DFT results

formula; symmetry; functional; remark; result
Sm(OH)2Cl; Pnma; r2SCAN shifted to the HSE06 gap; 4f levels left out; "direct absorption onset at α = 1 μm⁻¹ 6.85 eV; calculated optical absorption onset relative to Eg 0.67 eV; direct absorption onset at α = 10 μm⁻¹ 7.19 eV; coefficient of direct absorption for 589 nm light 0.00 per μm; ideal solar cell efficiency for a 0.5 μm thick absorber with direct absorption only 0.0 %"
K3PtHS2O6Cl2; Cmc21; r2SCAN shifted to the HSE06 gap; -; "direct absorption onset at α = 1 μm⁻¹ 4.77 eV; calculated optical absorption onset relative to Eg 0.18 eV; direct absorption onset at α = 10 μm⁻¹ 4.87 eV; coefficient of direct absorption for 589 nm light 0.00 per μm; ideal solar cell efficiency for a 0.5 μm thick absorber with direct absorption only 0.0 %"
Cs2Pb(NO3)2Cl2; I41/amd; r2SCAN shifted to the HSE06 gap; -; "direct absorption onset at α = 1 μm⁻¹ 3.84 eV; calculated optical absorption onset relative to Eg 0.00 eV; direct absorption onset at α = 10 μm⁻¹ 4.57 eV; coefficient of direct absorption for 589 nm light 0.00 per μm; ideal solar cell efficiency for a 0.5 μm thick absorber with direct absorption only 0.2 %"
C5H2AgN5; Pna21; r2SCAN+rVV10 shifted to the HSE06 gap; -; "direct absorption onset at α = 1 μm⁻¹ 3.16 eV; calculated optical absorption onset relative to Eg 0.00 eV; direct absorption onset at α = 10 μm⁻¹ 3.17 eV; coefficient of direct absorption for 589 nm light 0.00 per μm; ideal solar cell efficiency for a 0.5 μm thick absorber with direct absorption only 3.1 %"
Ba10(PO4)6S; P-3; r2SCAN shifted to the HSE06 gap; -; "direct absorption onset at α = 1 μm⁻¹ 4.71 eV; calculated optical absorption onset relative to Eg 0.46 eV; coefficient of direct absorption for 589 nm light 0.00 per μm; ideal solar cell efficiency for a 0.5 μm thick absorber with direct absorption only 0.0 %"
Rb2KTlF4; P2/m; r2SCAN shifted to the HSE06 gap; -; "direct absorption onset at α = 1 μm⁻¹ 5.35 eV; calculated optical absorption onset relative to Eg 0.13 eV; direct absorption onset at α = 10 μm⁻¹ 5.41 eV; coefficient of direct absorption for 589 nm light 0.00 per μm; ideal solar cell efficiency for a 0.5 μm thick absorber with direct absorption only 0.0 %"
Li4CuTeO6; C2; r2SCAN shifted to the HSE06 gap; -; "direct absorption onset at α = 1 μm⁻¹ 4.02 eV; calculated optical absorption onset relative to Eg 0.04 eV; direct absorption onset at α = 10 μm⁻¹ 5.23 eV; coefficient of direct absorption for 589 nm light 0.00 per μm; ideal solar cell efficiency for a 0.5 μm thick absorber with direct absorption only 0.0 %"
Rb3GeSe3; C2/m; r2SCAN+rVV10 shifted to the HSE06 gap; -; "direct absorption onset at α = 1 μm⁻¹ 2.80 eV; calculated optical absorption onset relative to Eg 0.08 eV; direct absorption onset at α = 10 μm⁻¹ 3.11 eV; coefficient of direct absorption for 589 nm light 0.00 per μm; ideal solar cell efficiency for a 0.5 μm thick absorber with direct absorption only 6.7 %"